First-principles data

r2SCAN run on zinc beryllium selenide ZnBeSe2 [No. 156] finished: mean atomic volume = 20 A^3/atom
r2SCAN run on CaPtSi2 [Cmcm] finished: partial DOS of Ca 3d states at E_F per eV and Ca atom = 0.23, partial DOS of Pt 5d states at E_F per eV and Pt atom = 0.18, partial DOS of Si 3p states at E_F per eV and Si atom = 0.28
HSE06 run on Rb2Gd4Cu4S9 [C2/m], (20-1) surface, ending in S over S and Cu, from the bulk band edges finished: surface EA = 4.0 eV
r²SCAN+rVV10 run on copper indium hafnium sulfide CuInHfS4 [No. 91] finished: density = 5.66 g/cc, decomposition energy (negative if stable) = 15 meV/atom, cohesive energy = 4.80 eV atom⁻¹
r2SCAN run on intermetallic Ti4WZn3 [No. 123] finished: elastic tensor component C11 = 184 GPa, elastic tensor component C12 = 118 GPa, elastic tensor component C13 = 103 GPa, elastic tensor component C33 = 168 GPa, elastic tensor component C44 = 85.2 GPa, elastic tensor component C66 = 98.0 GPa
HSE06 run on C10H18CuN6S2 [P-1] finished: max. abs. magnetic moment per Cu atom (within atomic spheres) = 0.58 μ_B
r²SCAN+rVV10 shifted to the HSE06 gap run on Rb2P3 [Fmmm] finished: calculated onset–gap separation (E_onset − E_gap) = 0.47 eV, direct absorption edge (α = 10 μm⁻¹) = 2.03 eV, direct absorption coefficient at 589 nm = 11 per μm, ideal PCE at 0.5 μm absorber thickness (direct transitions only) = 19.2 %
HSE06 with spin-orbit coupling where it matters, over all directions run on BeGaNS [P3m1] finished: electron effective mass m* = 0.31 m_0
r²SCAN+rVV10 run on intermetallic Lu2RuIr [No. 225] finished: mean atomic volume = 18 A^3/atom
r2SCAN run on LiLa4PdO8 [Cmmm] finished: distance to the convex hull = 13 meV/atom, cohesive energy = 6.14 eV atom⁻¹, density = 6.48 g/cc
r²SCAN+rVV10 run on vanadium aluminum carbide (0001) [P63/mmc] on a niobium phosphide (101) [I41md] substrate finished: work of separation per unit area = 4.42 J/m², shortest nearest-neighbour distance across the interface = 2.23 angstrom, contact potential difference = 0.364 eV
HSE06 run on intermetallic Ta2PdAl3 (10-10) [No. 194], 4.5 Å film finished: calculated energy band gap = 0.0 eV
r²SCAN+rVV10 run on sodium strontium aluminum arsenide Na3Sr3AlAs4 [No. 186] finished: mean atomic volume = 27 A^3/atom
r2SCAN run on zirconium ruthenium oxide Zr3RuO [No. 63], Co at infinite dilution (remark: it replaces Ru) finished: E_sol at the solubility limit = -0.20 eV, ΔV on adding the solute = -3.2 Å³ per solute atom, impurity moment μ_imp = 1.1 μ_B
r2SCAN run on interface between crystalline CuRu and a-ZrO2, with 4.5 O/nm² at the interface (remark: a learned potential made the glass) finished: Φ_m,vac (separated metal slab) = 5.937 eV, unrelaxed interfacial separation energy per unit area = 2.224 J/m²
PBEsol run on ordered CuIn0.5Ga0.5O2 [No. 12] (remark: doubtful) finished: static relative permittivity = 10